Calculated properties

MgZn2O3 (P3m1) / r²SCAN / volume of the conventional unit cell 70.83 Å³ / number of formula units Z 1
AuTiF6 (C2/m) / r²SCAN+U+rVV10 / volume of the conventional unit cell 216.8 Å³ / number of formula units Z 2 / volume per atom 13.55 Å³
ScHfTi2N4 (P2/m) / SevenNet-l3i5 (machine-learned potential) / volume of the conventional unit cell (8 atoms) 84.82 Å³ / volume per atom 10.60 Å³
CuGaS2 (P-42c) / r²SCAN / volume of the conventional unit cell (16 atoms) 297.1 Å³